Calculated properties

compound	symmetry	method	result
GaB$_{3}$As$_{4}$	P$\bar{4}$3m	PET-MAD-S 1.6 (machine-learned potential)	unit cell volume (8 atoms) 126.5 Å³
LaCr$_{2}$B$_{6}$	Immm	r²SCAN	unit cell volume (Z = 2) 173.9 Å³